SevenNet-l3i5 (machine-learned potential) predicts that Sc2TiSiO7 (Cm) has a conventional cell volume of 277.4 Å³ and a number of formula units Z of 2. HSE06 predicts that Mo₂Ge₃ (I4/mmm, tetragonal) has a conventional cell volume (Z = 2) of 148.9 Å³. r2SCAN predicts that Fr₂NiH₄ (I4/mmm, tetragonal) has a conventional cell volume of 340.7 Å³ and a number of atoms in the cell of 14. r2SCAN predicts that LaBe₂Ge₂ (I4/mmm, tetragonal) has a conventional cell volume of 171.7 Å³, a number of atoms in the cell of 10 and a volume per atom of 17.17 Å³. r2SCAN gives Ag₂MnO₃ (C2/m, monoclinic) a conventional cell volume (24 atoms) of 299.3 Å³. r2SCAN gives CaCN2 (P3121) a conventional cell volume (12 atoms) of 169.9 Å³. PBE+U predicts that Ag2Pb2Fe3O6 (C2/m) has a conventional cell volume (26 atoms) of 439.1 Å³. r2SCAN gives ordered Sn₀.₅Ge₀.₅O₂ (I4₁md, tetragonal) a conventional cell volume of 257.1 Å³, a number of atoms in the cell of 24 and a volume per atom of 10.71 Å³.